Calculated properties

Ca3Mg3Sb4 (P63mc) by r2SCAN meta-GGA → ρ_calc 3.88 g/cm^3, energy of cohesion 3.11 eV per atom
InGeTe (R-3m) by r2SCAN+rVV10 → ρ_calc 5.61 g/cm^3, formation energy with respect to competing phases 38 meV per atom, energy of cohesion 3.32 eV per atom, DOS at EF 0.01 per eV per atom
titanium technetium hydride (Ti₂TcH₂) (I4/mmm) by DFT (PBEsol) → ρ_calc 6.50 g/cm^3, DOS at EF 0.32 per eV per atom
Cu₄AsTe₃ (Cmm2) by DFT (PBEsol) → ρ_calc 7.20 g/cm^3, DOS at EF 0.41 per eV per atom
ThGa2 (I41/amd) by r2SCAN+rVV10 → ρ_calc 9.37 g/cm^3, formation energy with respect to competing phases -102 meV per atom, energy of cohesion 4.89 eV per atom, DOS at EF 0.12 per eV per atom
sodium lanthanum platinum silicide (Na₄LaPtSi₃) (Pmmn) by r2SCAN meta-GGA → ρ_calc 3.53 g/cm^3, formation energy with respect to competing phases 36 meV per atom, energy of cohesion 3.57 eV per atom, DOS at EF 0.39 per eV per atom
β-magnesium chloride by vdW-DF-cx → ρ_calc 2.32 g/cm^3, formation energy with respect to competing phases -978 meV per atom; vs measured: MgCl2 (R-3m): density 2.325 g/cm³ (298 K)
uranium cobalt gallium hydride (U₂Co₂Ga₁₀H) (Cm), no spin by r2SCAN meta-GGA → ρ_calc 9.07 g/cm^3, energy of cohesion 3.67 eV per atom, DOS at EF 0.514 per eV per atom
KPaF6 (Cmme) by r2SCAN meta-GGA → ρ_calc 4.75 g/cm^3, formation energy with respect to competing phases -35 meV per atom, energy of cohesion 5.46 eV per atom
cesium potassium copper fluoride (Cs₂KCu₃F₁₂) (C2/m) by r2SCAN meta-GGA → ρ_calc 4.24 g/cm^3, formation energy with respect to competing phases -15 meV per atom, energy of cohesion 3.57 eV per atom
Tl₄V₂O₆(OH)₂·H₂O (C2) by r2SCAN+rVV10 → ρ_calc 6.19 g/cm^3, energy of cohesion 4.43 eV per atom
cesium rubidium indium chloride (Cs₂RbInCl₆) (R3) by r2SCAN+rVV10 → ρ_calc 3.22 g/cm^3, formation energy with respect to competing phases 51 meV per atom, energy of cohesion 3.30 eV per atom